Within r2SCAN+rVV10, CsInThCl6 (P-31c) is found to have an energy above hull of 88 meV/atom, a cohesive energy of 4.11 eV/atom, a density of 3.34 g/cm³ and a formation energy with spin-orbit coupling of -2.147 eV/atom.
monoclinic Am1 K5 Mo4 O16 (#10) was studied in r2SCAN, where its energy above hull equals 0.0 meV/atom, its cohesive energy equals 5.25 eV/atom, its density equals 4.11 g/cm³ and its formation energy with spin-orbit coupling equals -2.387 eV/atom.